Simulation summary

1. YCoC (space group P42/mmc), at 300 K: r2SCAN median free path (heat carriers) 53 nm, median speed (heat carriers) 2.8 km/s, median lifetime (heat carriers) 21 ps
2. InNbTaC (space group #187): PBEsol lowest optical phonon at the zone centre (negative if imaginary) 60.12 cm⁻¹
3. Pt3Pd4V2 (space group #12): r2SCAN largest spin moment within a sphere 1.29 μB
4. BiCuPdS3 (space group P212121): r2SCAN distance to the next valence band 0.00 eV